ZnSiAs2 [I212121] by r2SCAN+rVV10 => volume of the conventional unit cell (32 atoms) 678.4 Å³
Sn4Ge4SeS3Te4 [Cm] by rev-vdW-DF2 => volume of the conventional unit cell (32 atoms) 855.7 Å³
Pb₂RbF₅ [Cccm, no. 66] by r²SCAN => volume of the conventional unit cell (Z = 4) 659.2 Å³, volume per atom 20.60 Å³
FeMn₈H [I4/mmm, no. 139] by r²SCAN => volume of the conventional unit cell (Z = 2) 254.6 Å³